DFT results

1. Hf4V2Ga3C3 (C2/c): r²SCAN DOS at the Fermi level (SOC included) 0.38 per eV per atom